DFT results

## Ca2ZrTiSi2O10 (P-1), Nb_Zr
r²SCAN with HSE06 band edges results
remark: further charges may be stable
unpaired electrons (charge +1): 0.00
unpaired electrons (charge 0): 1

## Sr6ScGa(BO3)6 (R-3)
DFT (r2SCAN) results
strongest Raman line: 335 cm-1
strongest Raman line percent of area: 18
strongest Raman line efficiency: 21 ×10⁻⁹ per cm per sr
total Raman efficiency: 110 ×10⁻⁹ per cm per sr
mean electronic permittivity: 3.12

## amorphous C40Si38N22 at 2.234 g/cm³
r²SCAN+rVV10 results
remark: a learned potential made the glass; this method failed its lab check; its conductivities tend to be low
Allen-Feldman thermal conductivity at 300 K: 1.00 W/(m K)
thermal diffusivity at 300 K: 0.576 mm²/s

## BaLaNi4Si2 (P-6m2)
DFT (r2SCAN) results
shear modulus: 34.2 GPa
Young's modulus: 91.3 GPa
Poisson ratio: 0.34
density: 6.33 g/cm³
hydrostatic bulk modulus: 90.9 GPa
universal anisotropy index: 2.8